First-principles data

CoGa4La [Pmma, No. 51]
functional: r²SCAN
unsigned quadrupole coupling constant (QCC) of Co: 16.2 MHz
maximum cobalt nuclear quadrupole resonance (NQR) frequency: 3.47 MHz

O6Sr2WZn [P2_1/c, No. 14]
functional: r²SCAN
unsigned quadrupole coupling constant (QCC) of Zn: 0.999 MHz
maximum zinc nuclear quadrupole resonance (NQR) frequency: 0.298 MHz
principal EFG component Vzz at the W site: 1.43 ×10²¹ V/m²
asymmetry parameter of the electric field gradient at W: 0.65

CsO8RuS2 [R-3, No. 148]
functional: r²SCAN
unsigned quadrupole coupling constant (QCC) of Ru: 196 MHz
maximum ruthenium nuclear quadrupole resonance (NQR) frequency: 58.9 MHz
principal EFG component Vzz at the S site: -2.81 ×10²¹ V/m²
asymmetry parameter of the electric field gradient at S: 0.00
unsigned quadrupole coupling constant (QCC) of S: 4.72 MHz
maximum sulfur nuclear quadrupole resonance (NQR) frequency: 2.36 MHz

C16H13ClO2S [P-1, No. 2]
functional: r²SCAN+rVV10
unsigned quadrupole coupling constant (QCC) of Cl: 68.6 MHz
maximum chlorine nuclear quadrupole resonance (NQR) frequency: 34.3 MHz

As2FeNiSr [I-4m2, No. 119]
functional: r²SCAN
unsigned quadrupole coupling constant (QCC) of As: 31.4 MHz
maximum arsenic nuclear quadrupole resonance (NQR) frequency: 17.9 MHz

ScTi2Pd8 [C2/m]
functional: r²SCAN
unsigned quadrupole coupling constant (QCC) of Ti: 3.61 MHz
maximum titanium nuclear quadrupole resonance (NQR) frequency: 0.699 MHz

GdKO8W2 [C2/c, No. 15]
functional: r²SCAN
unsigned quadrupole coupling constant (QCC) of Gd: 379 MHz
maximum gadolinium nuclear quadrupole resonance (NQR) frequency: 191 MHz
principal EFG component Vzz at the W site: 31.2 ×10²¹ V/m²
asymmetry parameter of the electric field gradient at W: 0.80

Y2SnGe2 [P4/mbm]
functional: r²SCAN
unsigned quadrupole coupling constant (QCC) of Ge: 51.5 MHz
maximum germanium nuclear quadrupole resonance (NQR) frequency: 8.58 MHz

IKN [P2_1/c, No. 14]
functional: r²SCAN+rVV10
unsigned quadrupole coupling constant (QCC) of N: 5.50 MHz
maximum nitrogen nuclear quadrupole resonance (NQR) frequency: 4.13 MHz
principal EFG component Vzz at the I site: -1.75 ×10²¹ V/m²
asymmetry parameter of the electric field gradient at I: 0.29
unsigned quadrupole coupling constant (QCC) of I: 29.1 MHz
maximum iodine nuclear quadrupole resonance (NQR) frequency: 8.59 MHz

AuBiMgTe3 [P2_1/m, No. 11]
functional: r²SCAN+rVV10
unsigned quadrupole coupling constant (QCC) of Mg: 10.1 MHz
maximum magnesium nuclear quadrupole resonance (NQR) frequency: 3.01 MHz

Bi2Pt4Sb2Ti3 [I-42m, No. 121]
functional: r²SCAN
unsigned quadrupole coupling constant (QCC) of Sb: 114 MHz
maximum antimony nuclear quadrupole resonance (NQR) frequency: 34.2 MHz

Cs6OS2 [P21/c]
functional: r²SCAN+rVV10
unsigned quadrupole coupling constant (QCC) of S: 2.09 MHz
maximum sulfur nuclear quadrupole resonance (NQR) frequency: 1.11 MHz